ZnMnSr2O2S2 (Cm, monoclinic) by HSE06 hybrid DFT → conventional cell volume 315.4 Å³, number of atoms in the cell 16
Ba2TiO4 (P21/c) by HSE06 hybrid DFT → conventional cell volume 498.7 Å³, number of atoms in the cell 28
PuAgBa2O6 (C2/m, monoclinic) by r2SCAN+U → conventional cell volume (20 atoms) 319.8 Å³
Sn2GeGa5 (P3m1, trigonal) by r2SCAN meta-GGA (remark: doubtful: two programs disagree under PBEsol) → conventional cell volume (Z = 1) 192.1 Å³
Ba2CdSb2 (Cmc21) by r2SCAN+rVV10 → conventional cell volume 755.6 Å³, number of formula units Z 4
LuSi2NbO8 (I-4m2, tetragonal) by DFT (PBE) → conventional cell volume 267.2 Å³, number of formula units Z 2
double perovskite Mn2CrSbO6 by PBE+U → conventional cell volume (Z = 2) 222.0 Å³
β-silicon nitride by non-SCC DFTB (tight binding) → conventional cell volume (14 atoms) 146.5 Å³
CuPd2Co (P4/mmm, tetragonal) by r2SCAN meta-GGA → conventional cell volume 52.80 Å³, number of atoms in the cell 4
Cr2OSeBr2 (Pmm2, orthorhombic) by rev-vdW-DF2 → conventional cell volume (Z = 1) 123.7 Å³
GaIn2PAs2 (Cm, monoclinic) by DFT (PBEsol) → conventional cell volume (12 atoms) 303.4 Å³
In2AuPtGe2 (R-3m, rhombohedral) by DFT (PBE) (remark: doubtful) → conventional cell volume (hexagonal axes) 398.4 Å³, number of formula units Z 3, volume per atom 22.13 Å³